| Formula | Space group | Method | Estimated lowest 4f→5d absorption energy of Ce³⁺ [eV] |
|---|---|---|---|
| Gd2YMg2Si3O11N | I-4, #82 | r²SCAN+U ΔSCF, scaled to measurement | 1.79 |